We ran DFT-HSE06 on SrTmIO6 (P-31c) (remark: 4f levels left out) and found that its theoretical least direct gap is 4.69 eV, its theoretical band gap with spin-orbit coupling is 4.55 eV and its theoretical least direct gap with spin-orbit coupling is 4.67 eV. When pyrite-type ZnSe2 is calculated with DFT-HSE06, the theoretical least direct gap is 2.00 eV. When Cs2TlV3F12 (P-1) is calculated with DFT-HSE06, the theoretical least direct gap is 3.28 eV and the theoretical band gap with spin-orbit coupling is 3.24 eV. We ran DFT-HSE06 on C9H23N3Si (P-1) and found that its theoretical least direct gap is 5.50 eV and its theoretical band gap with spin-orbit coupling is 5.35 eV. When K2CaCuCl5 (Cmc21) is calculated with DFT-HSE06, the theoretical least direct gap is 4.14 eV and the theoretical band gap with spin-orbit coupling is 4.06 eV. We ran DFT-HSE06 on Rh(NO2)3 (P63) and found that its theoretical least direct gap is 4.80 eV. When Rb6AgF8 (P-1) is calculated with DFT-HSE06, the theoretical least direct gap is 2.91 eV. We ran DFT-HSE06 on pyrite-type MgTe2 (Pa-3) and found that its theoretical least direct gap is 1.84 eV. We ran GW (G0W0 from r2SCAN) on PdP2O6 (Pmna) and found that its theoretical least direct gap is 5.09 eV, its quasiparticle weight at valence top is 0.77, its quasiparticle weight at conduction bottom is 0.78, its theoretical band gap with spin-orbit coupling is 4.97 eV and its theoretical least direct gap with spin-orbit coupling is 5.04 eV. When Nb2O5 (P21/m) is calculated with GW (G0W0 from r2SCAN), the theoretical least direct gap is 4.62 eV, the quasiparticle weight at valence top is 0.75, the quasiparticle weight at conduction bottom is 0.79, the theoretical band gap with spin-orbit coupling is 4.43 eV and the theoretical least direct gap with spin-orbit coupling is 4.62 eV. Experiment gives Nb2O5 (orthorhombic, Pbam) a band gap of 3.5 eV. Experiment gives Nb2O5 (phase not stated) a band gap of 3.4 eV (approximate). When Li3Sr2MoO6 (C2/m) is calculated with DFT-HSE06, the theoretical least direct gap is 1.87 eV. When NaSr2AlP3 (C2/m) is calculated with DFT-HSE06, the theoretical least direct gap is 0.98 eV and the theoretical band gap with spin-orbit coupling is 0.97 eV. When YMnAlO5 (Pbam) is calculated with r2SCAN+U, the theoretical least direct gap is 2.71 eV. When La3ReO8 (Cmcm) is calculated with DFT-HSE06, the theoretical least direct gap is 3.23 eV, the theoretical band gap with spin-orbit coupling is 3.13 eV and the theoretical least direct gap with spin-orbit coupling is 3.13 eV. When Sr6BiP2I3 (C2/m) is calculated with r2SCAN+rVV10, the theoretical least direct gap is 1.03 eV and the theoretical band gap with spin-orbit coupling is 0.79 eV. We ran DFT-HSE06 on ZrV2Se4 (Cm) and found that its theoretical least direct gap is 1.16 eV. When wurtzite BeTe is calculated with r2SCAN+rVV10, the theoretical least direct gap is 3.20 eV. Measurements on BeTe (F-43m) find a smallest direct gap of 4.2 eV. We ran DFT-HSE06 on PdF4 (P2/c) and found that its theoretical least direct gap is 3.31 eV and its theoretical band gap with spin-orbit coupling is 3.12 eV. We ran DFT-HSE06 on K3Sc3ZrSe8 (R-3m) and found that its theoretical least direct gap is 1.86 eV, its theoretical band gap with spin-orbit coupling is 1.69 eV and its theoretical least direct gap with spin-orbit coupling is 1.69 eV. We ran DFT-r2SCAN on ZrSb(PO4)3 (R3c) and found that its theoretical least direct gap is 3.27 eV and its theoretical band gap with spin-orbit coupling is 3.28 eV. When C4H5N2SCl (Cmcm) is calculated with r2SCAN+rVV10, the theoretical least direct gap is 2.20 eV. We ran DFT-r2SCAN on Bi2NiMnO6 (P21/c) and found that its theoretical least direct gap is 1.24 eV and its theoretical band gap with spin-orbit coupling is 1.14 eV. When BaV3(PO4)2F2 (C2) is calculated with r2SCAN+U, the theoretical least direct gap is 3.17 eV. We ran r2SCAN+rVV10 on C15H8Cl5NO (P-1) and found that its theoretical least direct gap is 3.05 eV.